1. CsFrAt2 (space group P4/mmm): PET-MAD-S 1.6 (machine-learned potential) volume of the unit cell (Z = 1) 234.3 Å³
2. NiCo2Si6 (space group P-3m1): GFN1-xTB (tight binding) unit-cell volume 125.9 Å³, number of atoms in the cell 9
3. IrNiO3 (space group R3c): r²SCAN unit cell volume (hexagonal axes) 305.4 Å³, number of atoms in the cell 30
4. SnPb3S4 (space group R-3m): GGA-PBEsol cell volume (hexagonal axes, Z = 3) 604.2 Å³
5. calcio-olivine (dicalcium silicate): MACE-MPA-0+D3(BJ) (machine-learned potential) volume of the unit cell 386.0 Å³, number of atoms in the cell 28
6. fluorite-type lanthanum dihydride: rev-vdW-DF2 unit cell volume (Z = 4) 178.8 Å³
7. LaInO3 (lanthanum indate) (space group R-3c): r²SCAN volume of the unit cell (hexagonal axes) 422.3 Å³, number of atoms in the cell 30
8. Zn6S2Se3Te (space group P3m1): Stillinger-Weber (force field) unit-cell volume (12 atoms) 275.7 Å³